Compound & Space group & Theory & Result \\
\hline
silver niobium telluride AgNb2Te4 & Pm, monoclinic & r2SCAN+rVV10 & ε″ (interband, 0.5 eV) 17; ε″ (interband, 0.75 eV) 15; ε″ (interband, 1 eV) 13; ε″ (interband, 1.25 eV) 11; ε″ (interband, 1.5 eV) 10; ε″ (interband, 2 eV) 7.7 \\
Y2Cu3Al intermetallic & Fmmm, orthorhombic & DFT-r2SCAN & ε″ (interband, 0.5 eV) 92; ε″ (interband, 0.75 eV) 55; ε″ (interband, 1 eV) 31; ε″ (interband, 1.25 eV) 20; ε″ (interband, 1.5 eV) 16; ε″ (interband, 2 eV) 7.1 \\
Rh3IrSn4 & Pm & DFT-r2SCAN & ε″ (interband, 0.5 eV) 12; ε″ (interband, 0.75 eV) 9.2; ε″ (interband, 1 eV) 20; ε″ (interband, 1.25 eV) 28; ε″ (interband, 1.5 eV) 22; ε″ (interband, 2 eV) 17 \\
CaYIrAg intermetallic & P4mm, tetragonal & DFT-r2SCAN & ε″ (interband, 3 eV) 6.7; ε″ (interband, 5 eV) 7.6 \\
Sr2AlSi2 & C2/m & DFT-r2SCAN & ε″ (interband, 0.5 eV) 34; ε″ (interband, 0.75 eV) 25; ε″ (interband, 1 eV) 14; ε″ (interband, 1.25 eV) 8.8; ε″ (interband, 1.5 eV) 8.3; ε″ (interband, 2 eV) 11 \\
Mg6Ag5Sn intermetallic & Immm, orthorhombic & DFT-r2SCAN & ε″ (interband, 0.5 eV) 123; ε″ (interband, 0.75 eV) 60; ε″ (interband, 1 eV) 40; ε″ (interband, 1.25 eV) 39; ε″ (interband, 1.5 eV) 33; ε″ (interband, 2 eV) 21 \\
MoCoGa intermetallic & I4mm, tetragonal & DFT-r2SCAN & ε″ (interband, 3 eV) 26; ε″ (interband, 5 eV) 11 \\
SrPt3Cu2 & P6/mmm & DFT-r2SCAN & ε″ (interband, 3 eV) 12; ε″ (interband, 5 eV) 4.7 \\